tetragonal AgSn₄Te₅ (I4/mmm, tetragonal) by r2SCAN+rVV10 -> plasma frequency 3.35 eV, Fermi velocity v_F (rms) 5.62 ×10⁵ m/s, electrical resistivity times electron MFP 26.5 ×10⁻¹⁶ Ω m², min. plasma freq. 3.16 eV, maximum plasma frequency 3.70 eV, ρλ along the most favorable axis 22.2 ×10⁻¹⁶ Ω m²
Ti5AlSb3 (P63/mcm) by r²SCAN -> plasma frequency 2.01 eV, Fermi velocity v_F (rms) 2.12 ×10⁵ m/s, electrical resistivity times electron MFP 28.6 ×10⁻¹⁶ Ω m², min. plasma freq. 1.95 eV, maximum plasma frequency 2.12 eV, ρλ along the most favorable axis 28.5 ×10⁻¹⁶ Ω m²
tetragonal BaYGa (P4/nmm, tetragonal) by r²SCAN -> plasma frequency 0.75 eV, Fermi velocity v_F (rms) 2.01 ×10⁵ m/s, electrical resistivity times electron MFP 198 ×10⁻¹⁶ Ω m², min. plasma freq. 0.72 eV, maximum plasma frequency 0.81 eV, ρλ along the most favorable axis 196 ×10⁻¹⁶ Ω m²
monoclinic Ba₈Pt₄Ag (Cm, monoclinic) by r²SCAN -> plasma frequency 1.29 eV, Fermi velocity v_F (rms) 2.73 ×10⁵ m/s, electrical resistivity times electron MFP 86.1 ×10⁻¹⁶ Ω m², min. plasma freq. 1.08 eV, maximum plasma frequency 1.51 eV, ρλ along the most favorable axis 63.8 ×10⁻¹⁶ Ω m²
tetragonal Ti₂Ir₂Cu₂GaAl (P4̄m2, tetragonal) by r²SCAN -> plasma frequency 3.82 eV, Fermi velocity v_F (rms) 3.07 ×10⁵ m/s, electrical resistivity times electron MFP 10.9 ×10⁻¹⁶ Ω m², min. plasma freq. 3.80 eV, maximum plasma frequency 3.87 eV, ρλ along the most favorable axis 10.7 ×10⁻¹⁶ Ω m²
Mg6AuGa (I4/mmm) by r²SCAN -> plasma frequency 6.59 eV, Fermi velocity v_F (rms) 9.73 ×10⁵ m/s, electrical resistivity times electron MFP 12.0 ×10⁻¹⁶ Ω m², min. plasma freq. 5.13 eV, maximum plasma frequency 7.22 eV, ρλ along the most favorable axis 10.4 ×10⁻¹⁶ Ω m²
cubic FeCoIrZn (F4̄3m, cubic) by r²SCAN -> plasma frequency 5.13 eV, Fermi velocity v_F (rms) 4.47 ×10⁵ m/s, electrical resistivity times electron MFP 11.5 ×10⁻¹⁶ Ω m², degree of transport spin polarisation 58 %
hexagonal ScV₆Ge₆ (P6/mmm, hexagonal) by r²SCAN -> plasma frequency 2.31 eV, Fermi velocity v_F (rms) 3.78 ×10⁵ m/s, electrical resistivity times electron MFP 36.5 ×10⁻¹⁶ Ω m², min. plasma freq. 2.01 eV, maximum plasma frequency 2.45 eV, ρλ along the most favorable axis 33.0 ×10⁻¹⁶ Ω m²
tetragonal FePd₉Bi₂ (P4/mmm, tetragonal) by r²SCAN -> plasma frequency 2.41 eV, Fermi velocity v_F (rms) 2.77 ×10⁵ m/s, electrical resistivity times electron MFP 27.7 ×10⁻¹⁶ Ω m², min. plasma freq. 2.21 eV, maximum plasma frequency 2.50 eV, ρλ along the most favorable axis 26.6 ×10⁻¹⁶ Ω m²
hexagonal CaYPd₄Ge₂ (P6̄m2, hexagonal) by r²SCAN -> plasma frequency 5.54 eV, Fermi velocity v_F (rms) 6.72 ×10⁵ m/s, electrical resistivity times electron MFP 11.3 ×10⁻¹⁶ Ω m², min. plasma freq. 4.21 eV, maximum plasma frequency 6.10 eV, ρλ along the most favorable axis 9.44 ×10⁻¹⁶ Ω m²
rhombohedral HfTi₂C₂ (R3̄m, rhombohedral) by r²SCAN -> plasma frequency 3.26 eV, Fermi velocity v_F (rms) 3.21 ×10⁵ m/s, electrical resistivity times electron MFP 16.2 ×10⁻¹⁶ Ω m², min. plasma freq. 2.77 eV, maximum plasma frequency 3.48 eV, ρλ along the most favorable axis 14.6 ×10⁻¹⁶ Ω m²
YMgIrPd (F-43m) by r²SCAN -> plasma frequency 3.50 eV, Fermi velocity v_F (rms) 5.91 ×10⁵ m/s, electrical resistivity times electron MFP 25.8 ×10⁻¹⁶ Ω m²